With SevenNet-l3i5 (machine-learned potential), we obtain for CdPbSeTe (No. 38) a cell volume (Z = 2) of 246.1 Å³.

Calculations on HfSiGe2 (Amm2) with r²SCAN+rVV10 yield a cell volume of 346.8 Å³, a number of atoms in the cell of 16 and a volume per atom of 21.67 Å³.

With PBEsol, we obtain for chalcopyrite MgSiP2 a cell volume (16 atoms) of 331.4 Å³ and a volume per atom of 20.71 Å³.

With r²SCAN, we obtain for ScLiCs2Br6 (No. 164) a cell volume of 332.5 Å³, a number of formula units Z of 1 and a volume per atom of 33.25 Å³.

With r²SCAN, we obtain for Al2Si2O7 (No. 12) a cell volume (22 atoms) of 214.7 Å³.

With PBEsol, we obtain for GaTa (No. 63) a cell volume of 127.7 Å³ and a number of atoms in the cell of 8.

With HSE06, we obtain for Ga2Ag2SSe3 (No. 5) a cell volume of 387.7 Å³ and a number of atoms in the cell of 16.

With PBE, we obtain for PbO (R-3) a cell volume (hexagonal axes, Z = 18) of 947.5 Å³ and a volume per atom of 26.32 Å³.

Calculations on Rb3MgNi2F9 (P63/mmc) with PBE+U yield a cell volume (30 atoms) of 438.9 Å³.

With PBEsol, we obtain for MgCd4Se5 (I-4m2) a cell volume of 554.3 Å³ and a number of formula units Z of 2.

With HSE06, we obtain for Sc2GeO5 (No. 15) a cell volume (64 atoms) of 798.7 Å³.

With r²SCAN, we obtain for ZrCa6Se8 (No. 225) a cell volume of 1635 Å³, a number of formula units Z of 4 and a volume per atom of 27.25 Å³.

With optPBE-vdW, we obtain for double perovskite ScLiK2F6 a cell volume of 556.3 Å³, a number of atoms in the cell of 40 and a volume per atom of 13.91 Å³.

With LDA, we obtain for LiAgSr2As2 (P-4m2) a cell volume of 134.6 Å³, a number of formula units Z of 1 and a volume per atom of 22.44 Å³.

Calculations on AlIn4P3Sb2 (No. 44) with PBEsol yield a cell volume of 554.7 Å³ and a number of formula units Z of 2.

With HSE06+D3, we obtain for C5H5FAtN (No. 11) a cell volume of 376.4 Å³, a number of atoms in the cell of 26 and a volume per atom of 14.48 Å³.